Compound  Space group  Functional  Result
Cu8Fe2O5(PO4)4  C2/m  r2SCAN+U  energy above hull 16 meV/atom; density 4.31 g/cm³
Cs2AgScF6  Fm-3m  r2SCAN  energy above hull 0.0 meV/atom; cohesive energy 4.57 eV/atom; density 4.90 g/cm³
Rb₃Pu(PO₄)₂  C2/m  r2SCAN+U  energy above hull 0.0 meV/atom; density 4.85 g/cm³
K₄PuO₄  P1̄  r2SCAN+rVV10  energy above hull 26 meV/atom; cohesive energy 4.20 eV/atom; density 3.49 g/cm³
C₅H₅N₂NaO₄  P1̄  r2SCAN+rVV10  energy above hull 417 meV/atom; cohesive energy 4.69 eV/atom; density 1.72 g/cm³
ThS₂Br₂  P1̄  r2SCAN+rVV10  energy above hull 37 meV/atom; cohesive energy 4.76 eV/atom; density 4.89 g/cm³; formation energy with spin-orbit coupling -1.662 eV/atom
Cs₃Y₂ScS₆  C2/m  r2SCAN+rVV10  energy above hull 10 meV/atom; cohesive energy 4.92 eV/atom; density 4.08 g/cm³
TlZnCrSe3  P21/m  r2SCAN  energy above hull 48 meV/atom; cohesive energy 3.16 eV/atom; density 6.30 g/cm³; formation energy with spin-orbit coupling -0.692 eV/atom
Ac₂SeO₆  Fm3̄m  r2SCAN  energy above hull 37 meV/atom; cohesive energy 5.50 eV/atom; density 8.64 g/cm³; formation energy with spin-orbit coupling -2.532 eV/atom
La₈InAl₇O₂₄  Pm3̄m  r2SCAN  energy above hull 47 meV/atom; cohesive energy 6.65 eV/atom; density 6.64 g/cm³
Sr₂YBiO₆  Pn3̄  r2SCAN  energy above hull 32 meV/atom; cohesive energy 5.34 eV/atom; density 6.29 g/cm³; formation energy with spin-orbit coupling -2.591 eV/atom
MnSb4SeS6  C2/m  r2SCAN+rVV10  energy above hull 27 meV/atom; cohesive energy 3.40 eV/atom; density 4.66 g/cm³; formation energy with spin-orbit coupling -0.410 eV/atom